First-principles data

BaBi₂Si₃O₉(TeO₃) (#198) | r²SCAN | volume of the conventional unit cell: 1100 Å³ | number of atoms in the cell: 76
BaSrSn₂N₄ (#82) | r²SCAN | unit cell volume: 285.0 Å³ | number of atoms in the cell: 16
ScTiNb₂C₃N (#160) | r²SCAN | volume of the unit cell (hexagonal axes): 528.5 Å³ | number of atoms in the cell: 48
LaPd₂Ge₂ (#139) | PBEsol | volume of the unit cell: 190.2 Å³ | number of formula units Z: 2
Al₅Ga₃N₈ (#81) | MACE-MPA-0 (machine-learned potential) | unit cell volume: 176.4 Å³ | number of formula units Z: 1
SrNiIn₂ (#63) | r²SCAN | conventional cell volume: 396.8 Å³ | number of formula units Z: 4
Rb₂Te₅ (#12) | PET-OMAD-S (machine-learned potential) | unit cell volume (Z = 2): 524.0 Å³
Tc2Ge (I4/mmm) | r²SCAN | unit cell volume (Z = 2): 83.52 Å³ | volume per atom: 13.92 Å³
KLiZnTe2 (C2/m) | r²SCAN | cell volume: 597.2 Å³ | number of formula units Z: 4
Ti₂TaW₆ (#12) | r²SCAN | unit-cell volume: 289.4 Å³ | number of atoms in the cell: 18
Ga₂PbTe (#122) | HSE06+D3 | unit-cell volume: 479.7 Å³ | number of atoms in the cell: 16 | volume per atom: 29.98 Å³
Ti4NbN5 (I4/mmm) | MACE-MPA-0 (machine-learned potential) | unit cell volume: 196.9 Å³ | number of atoms in the cell: 20
Al₄Pt₂GaSi (#187) | r²SCAN | conventional cell volume (8 atoms): 127.8 Å³
CsAgI₂ (#129) | r²SCAN+rVV10 | cell volume V (Z = 2): 331.4 Å³
MgO (Fm-3m) | MACE-MPA-0 (machine-learned potential) | cell volume (Z = 4): 77.12 Å³ | volume per atom: 9.640 Å³
Cs2SiP2 (Ibam) | r²SCAN | volume of the conventional unit cell: 668.8 Å³ | number of formula units Z: 4 | volume per atom: 33.44 Å³
Tl₂HgS₂ (#58) | r²SCAN | volume of the conventional unit cell (10 atoms): 306.1 Å³
V₅Te₄ (#12) | r²SCAN | volume of the conventional unit cell: 403.9 Å³ | number of atoms in the cell: 18
Pb₂YSbO₆ (#225) | r²SCAN | volume of the conventional unit cell (40 atoms): 578.4 Å³
cubic double perovskite Ba₂ZnUO₆ | r²SCAN | conventional cell volume: 592.4 Å³ | number of formula units Z: 4
Sr₂Ru₂NiIrAs₄ (#21) | HISS | unit cell volume: 385.4 Å³ | number of formula units Z: 2 | volume per atom: 19.27 Å³
InGaTe3 (P63/mmc) | PBEsol | cell volume (Z = 2): 314.4 Å³
KLi₂FeO₃ (#63) | r²SCAN+U | volume of the conventional unit cell (Z = 4): 337.4 Å³ | volume per atom: 12.05 Å³
MgZnS₂ (#26) | PBEsol | cell volume V: 166.9 Å³ | number of formula units Z: 2